First-principles data

When Ca<sub>7</sub>In<sub>10</sub> in R-3m is calculated with r2SCAN, the unscreened plasma energy of the conduction electrons is 2.77 eV, the lowest unscreened intraband plasma energy over electric-field directions is 2.61 eV, the position of the lowest plasmon resonance is 10.94 eV, the −ε<sub>1</sub>/ε<sub>2</sub> at 633 nm is 0.26, the total solar absorptance of an opaque surface is 38 % and the visible light transmittance of a 10 nm film is 23 %. When ordered Hg<sub>0.8</sub>Zn<sub>0.2</sub>S in I-4m2 (+1% uniaxial strain along [100], other dimensions held) is calculated with r2SCAN, the softest optical mode frequency at q = 0 (negative if unstable) is 15.95 cm-1. When CuAl in P6/mmm (on the lattice of NiAl) is calculated with MACE-MPA-0 (machine-learned potential), the softest optical mode frequency at q = 0 (negative if unstable) is -53.68 cm-1. When Sr<sub>2</sub>PbNiO<sub>5</sub> in Cmc2<sub>1</sub> is calculated with r2SCAN+U, the formation energy relative to the convex hull is 98 meV/atom, the crystal density is 6.71 g cm⁻³ and the heat of formation with spin-orbit effects included is -1.982 eV/atom. When TaS<sub>2</sub> in R-3m is calculated with HSE06, the computed E<sub>g</sub> is 0.00 eV. When Ba2W3O10 in C2/m is calculated with r2SCAN+U, the maximum spin moment within an atomic sphere is 0.40 μB. We ran r2SCAN on CaMgIn<sub>4</sub>S<sub>8</sub> in R3m and found that its optical dielectric constant is 6.03, its ionic dielectric constant is 6.92, its optical refractive index is 2.45, its optical birefringence is 0.061, its reflectance in the transparent region below the gap is 0.177 and its clamped-ion polarisability is 49.5 Å³ per formula unit. We ran r2SCAN on BaLa<sub>4</sub>Ti<sub>4</sub>O<sub>15</sub> in P3c1 and found that its m*<sub>DOS</sub> (electrons) is 11 m_0, its effective density of states at the conduction band edge at 300 K is 9.2e+20 cm^-3, its energy separation to the next conduction band is 0.00 eV, its effective mass of holes is 6.4 m_0, its m<sub>h</sub>* (DOS) is 12 m_0 and its effective density of states at the valence band edge at 300 K is 1e+21 cm^-3. We ran r2SCAN on YAcW<sub>2</sub>N<sub>6</sub> in C2/c and found that its principal EFG component V<sub>zz</sub> at the Y site is 4.88 ×10²¹ V/m², its Y quadrupolar asymmetry parameter η<sub>Q</sub> is 0.73, its principal EFG component V<sub>zz</sub> at the Ac site is 35.1 ×10²¹ V/m², its Ac quadrupolar asymmetry parameter η<sub>Q</sub> is 0.50, its principal EFG component V<sub>zz</sub> at the W site is 15.5 ×10²¹ V/m² and its W quadrupolar asymmetry parameter η<sub>Q</sub> is 0.39. We ran r2SCAN on Ca<sub>4</sub>In<sub>2</sub>Sn<sub>5</sub> in P2/m and found that its average net Bader charge per Ca atom is 1.31 e, its average net Bader charge per In atom is -0.65 e and its average net Bader charge per Sn atom is -0.79 e. We ran r2SCAN on B2 TiRe and found that its total DOS at the Fermi energy calculated with SOC is 0.68 per eV per atom. When Ca<sub>3</sub>PtGe<sub>3</sub> in C2/m is calculated with r2SCAN, the mean ε2 over 800–2500 nm (interband only, no Drude term) is 14.